Calculated properties

According to r²SCAN, MgGaON (Pca2₁) (at 600 kelvin) has a κ_L along a of 24 W/m·K, a lattice thermal conductivity along [010] of 18 W/m·K and a phonon thermal conductivity parallel to c of 29 W/m·K. At the r²SCAN + SOC level, free holes in platinum indium oxide PtIn₈O₈ (Fm-3m) (remark: The undoped crystal's own electrons and holes change the coefficient by 10 μV/K or more up to 10¹⁸ per cm³ at 900 K, and the second set's often at heavier doping and lower temperature too. Those values hang on the gap, and on giving electrons and holes the same relaxation time. r2SCAN usually makes a gap too narrow. HSE06 gives these bands a gap of 1.66 eV) shows a max. power factor/τ (T = 300 K) of 16 ×10¹⁰ W/(m K² s), a max. power factor/τ (T = 600 K) of 19 ×10¹⁰ W/(m K² s) and a max. power factor/τ (T = 900 K) of 19 ×10¹⁰ W/(m K² s). At the PET-OMat-S (machine-learned potential) level, In6NP5 (Pmm2) shows a lowest ω_opt(Γ) (< 0 if imaginary) of 47.49 1/cm. At the r²SCAN+U level, NaV2O5 (Pmmn) shows an avg. spin mag. moment per V (own + induced) of 0.50 μ_B. According to r²SCAN+rVV10 and r²SCAN, the potassium zinc antimonide KZnSb (P6₃/mmc) has a ν of the strongest IR band of 212 1/cm, a maximum IR mode intensity of 310 km/mol, a sum of IR intensities of 416 km/mol and a maximum polar LO phonon wavenumber of 229 1/cm. At the r²SCAN level, the Y-Ni-Pt-Ga compound Y₂Ni₂Pt₅Ga (P4/mbm) shows a density of states at the Fermi energy of 0.60 per eV per atom. According to rev-vdW-DF2, Bi2PTe3I3 (P31m) has a formation energy per atom of -0.23 eV/atom. According to HSE06 + SOC, Ba2Bi2O5 (P4/mmm) has an intrinsic Seebeck coefficient at 300 K of -23 μV K⁻¹, an intrinsic Seebeck coefficient at 600 K of -33 μV K⁻¹ and an intrinsic Seebeck coefficient at 900 K of -39 μV K⁻¹.